Calculated properties

crystal & symmetry & method & result \\
\hline
NpCoRbSe$_3$ & P2$_1$/m, monoclinic & r2SCAN+rVV10 & magnetisation μ$_{0M}$ 0.014 T; spin polarization ratio at the Fermi level 41 % \\
Ca2NiIrSn2 & Ibam & DFT-r2SCAN & magnetisation μ$_{0M}$ 0.036 T; spin polarization ratio at the Fermi level -6 % \\
C$_{40}$H$_{28}$N$_2$NiO$_6$ & P$\bar{1}$, triclinic & r2SCAN+rVV10 & magnetisation μ$_{0M}$ 0.032 T \\
Mn$_4$CaS$_8$ & R$\bar{3}$m, rhombohedral & DFT-r2SCAN & magnetisation μ$_{0M}$ 0.19 T; spin polarization ratio at the Fermi level -22 % \\
FeMnRb$_2$H$_6$ & P$\bar{3}$m1, trigonal & DFT-r2SCAN & magnetisation μ$_{0M}$ 0.39 T \\
Li4CeNp3S8 & R-3m & DFT-r2SCAN & magnetisation μ$_{0M}$ 0.37 T \\
NH$_4$NiGa$_2$(PO$_4$)$_3$·2H$_2$O & C2/c, monoclinic & r2SCAN+U & magnetisation μ$_{0M}$ 0.082 T \\
FeTi$_4$P$_6$O$_{24}$ & C2, monoclinic & r2SCAN+U & magnetisation μ$_{0M}$ 0.10 T \\
Cs2AgNp3S8 & P1 & r2SCAN+rVV10 & magnetisation μ$_{0M}$ 0.21 T \\
PtSc$_6$Te$_2$ & P$\bar{6}$2m, hexagonal & DFT-r2SCAN & magnetisation μ$_{0M}$ 0.033 T; spin polarization ratio at the Fermi level -16 % \\
VNiSe$_4$ & P2/m, monoclinic & r2SCAN+rVV10 & magnetisation μ$_{0M}$ 0.13 T; spin polarization ratio at the Fermi level 41 % \\
GaCr$_3$ & Fm$\bar{3}$m, cubic & DFT-r2SCAN & magnetisation μ$_{0M}$ 0.64 T; spin polarization ratio at the Fermi level -74 % \\